{"compound": "β-KSiH3", "space_group": "Pnma", "system": "neutral H interstitial, 40-atom cell", "method": "r2SCAN+D4", "computed gap between filled and empty levels [eV]": 0.753}
{"compound": "TlCuHfSe3", "space_group": "No. 63", "method": "DFT-r2SCAN", "mean phonon frequency (Tl) [cm-1]": 38, "mean phonon frequency (Cu) [cm-1]": 123, "mean phonon frequency (Hf) [cm-1]": 96, "mean phonon frequency (Se) [cm-1]": 147}
{"compound": "rhombohedral HgIn (01-12) on a rhombohedral Ga2O3 (01-12) substrate", "method": "r2SCAN+rVV10 with HSE06 band edges", "remark": "this method failed a lab check: a barrier's change between two metals on one substrate", "electron barrier [eV]": 0.66, "hole barrier [eV]": 3.98}
{"compound": "LiY2CrO6", "space_group": "No. 14", "method": "r2SCAN + spin-orbit coupling", "spin magnetisation [T]": 0.11}
{"compound": "Ti3Nb2Fe3Ru2Sb5", "space_group": "No. 44", "system": "(100) surface plane", "method": "DFT-PBEsol", "surface energy [J/m²]": 1.82}
{"compound": "Cs3RbSiTe4", "space_group": "P-43n", "system": "no spin", "method": "r2SCAN+rVV10", "computed band gap [eV]": 2.27}
{"compound": "HfZrSeS5", "space_group": "No. 6", "method": "r2SCAN+D3(BJ)", "bulk modulus [GPa]": 42}
{"compound": "a-La0.7Y0.3O1.29N0.14 on top of SiGe3", "method": "dielectric-dependent PBE0", "remark": "a learned potential made the glass; this method failed its lab check", "computed insulator gap [eV]": 3.644}